Calculated properties

| formula | symmetry | case | functional | calculated bandgap energy [eV] | experiment |
|---|---|---|---|---|---|
| Sc2FeGe2 | C2/m | - | HSE06 | 0.00 | - |
| Fr₆H₂BrCl₃ | #8 | - | LDA | 2.28 | - |
| C₇H₁₈N₂ | #36 | - | r2SCAN+rVV10 | 5.05 | - |
| LiCdF₃ | #182 | - | HSE06 | 5.98 | - |
| NbNi₂Te₃ | #11 | - | HSE06 | 0.00 | - |
| Na₃BiO(OH)₄·2H₂O | #2 | - | DD-r2SCANH with spin-orbit coupling | 6.93 | - |
| Na₂BaS₂ | #139 | - | LDA+SOC | 2.15 | - |
| Ba₂NiThO₆ | #12 | - | HSE06 | 2.97 | - |
| In₂CuO₄ | #139 | - | PBEsol+DMFT | 0.00 | - |
| C₄H₁₆Cl₂N₂O₁₀ | #14 | - | HSE06 | 7.86 | - |
| pyrochlore Lu₂V₂O₇ | - | - | r2SCANh | 1.25 | - |
| sodium tetrachlorozincate | #65 | - | HISS+SOC | 6.41 | - |
| YTiAu₂Ge₂ | #156 | - | HSE06 | 0.00 | - |
| SrSi₄O₉ | #188 | - | evGW@r2SCAN | 7.74 | - |
| Ta₂NbB₂ | #65 | - | r2SCAN | 0.00 | - |
| KNaPH | #156 | - | BLYP | 1.01 | - |
| Sc₃N₂S | #194 | - | r2SCAN | 0.00 | - |
| AgSc₂CSn | #123 | - | PBEsol | 0.00 | - |
| Rb₃Bi₂Br₉ | #14 | - | HSE06 | 3.56 | Rb3Bi2Br9 (orthorhombic, Pnma): band gap = 2.62 eV |
| Sc₄Ga₃N₇ | #160 | - | HSE06 | 1.70 | - |
| C₁₁H₁₉N₄O₄P | #2 | - | r2SCAN+rVV10 | 4.37 | - |
| TaZnCd2In3 | C2/m | on the lattice of VZnCd2In3 | HSE06 | 0.00 | - |
| Ag2GeTe3 | Cmc21 | -1.5% biaxial strain in the (100) plane | SCAN0 | 1.42 | unstrained Ag2GeTe3 (phase not stated): band gap = 0.25 eV (existence of the compound disputed) |
| WMoO₆ | #14 | - | r2SCAN | 0.93 | - |